monoclinic VAcO3 (space group C2/c, monoclinic) by DFT-HSE06 → net moment per formula unit 0.00 μB
tetragonal Ga2Mn5Si (space group I4/mmm, tetragonal) by DFT-HSE06 → magnetic moment 0.00 μB per formula unit